Crystal  Symmetry  Functional  Result
RbReH2Cl8  P-1  r²SCAN+rVV10  saturation magnetisation μ_0M_s 0.077 T
ordered MnI1.5Br1.5  #6  r²SCAN+U+rVV10  saturation magnetisation μ_0M_s 0.39 T; spin polarization P at the Fermi energy 10 %